Computed values

When the tetragonal Ir₅Sc₂SiB₂ (311) surface in P4/mbm (terminated by a half-occupied layer of Ir over B) is calculated with DFT (r2SCAN), the outer atoms move out from slab middle (Ir) is -0.41 Å.